With PBEsol+DMFT, we obtain for V6RhGa (space group Pm-3) a γ of 29.624 mJ/(mol K²).
With PBEsol+DMFT, we obtain for HfZrCo$_2$Ni$_2$Zn$_2$ (space group P-4m2, #115) a γ of 18.720 mJ/(mol K²).
Calculations on CoNiV2Sb4 (space group P-3m1) (-1.5% biaxial strain in the (0001) plane) with PBEsol+DMFT yield a γ of 22.856 mJ/(mol K²).
With PBEsol+DMFT, we obtain for TiAuIn$_2$ (space group P4/mmm, #123) (-3.6% uniaxial strain along [001]) a γ of 6.020 mJ/(mol K²).